Within r2SCAN meta-GGA, rhombohedral ScGdO2 (No. 166) is found to have a mn* parallel to the (001) plane of 0.82 m_e and an electron effective mass along the c axis of 32 m_e.
Li2CaSnF8 (I-4) was studied in r2SCAN meta-GGA, where its mn* parallel to the (001) plane equals 0.97 m_e and its electron effective mass along the c axis equals 0.87 m_e.
Within r2SCAN meta-GGA, tetragonal PtSe (No. 131) is found to have a mn* parallel to the (001) plane of 0.72 m_e and an electron effective mass along the c axis of 0.54 m_e.
Within r2SCAN+rVV10, PtGe2Te2S2 (C2/m) is found to have an electron mass 16° off the c-axis of 0.14 m_e, an electron effective mass along [010] of 0.15 m_e and an effective mass of conduction electrons along a direction inclined 16° to the reciprocal lattice vector a* of 0.32 m_e.
Within r2SCAN+U, MgVSi2O6 (C2/c) is found to have a me* (17° from [101]) of 0.50 m_e and an electron effective mass perpendicular to that direction of 0.47 m_e.
Within r2SCAN+rVV10, tetragonal InMg2Rb2Cl7 (No. 139) is found to have a mn* parallel to the (001) plane of 0.68 m_e and an electron effective mass along the c axis of 1.8 m_e.